{"formula": "CsKHfO3", "sg": "Pnma, No. 62", "case": "temperature: 300, mass of: K, mass: 133.0", "xc": "Boltzmann equation in PET-MAD, on a structure that the potential relaxed and DFT didn't, with K's mass set to 133", "share of the lattice thermal conductivity that is tunnelling between modes at 300 K by the Boltzmann equation in a learned potential, with one element's mass changed [%]": 14.00, "share of the heat-carrying phonons' scattering that is by four-phonon collisions at 300 K by the Boltzmann equation in a learned potential, with one element's mass changed [%]": 11.0, "free path beyond which half of the heat is carried at 300 K by the Boltzmann equation in a learned potential, with one element's mass changed [nm]": 4.0, "lattice thermal conductivity along a at 300 K by the Boltzmann equation in a learned potential, with one element's mass changed [W/(m K)]": 0.79, "lattice thermal conductivity along b at 300 K by the Boltzmann equation in a learned potential, with one element's mass changed [W/(m K)]": 0.95, "lattice thermal conductivity along c at 300 K by the Boltzmann equation in a learned potential, with one element's mass changed [W/(m K)]": 2.58}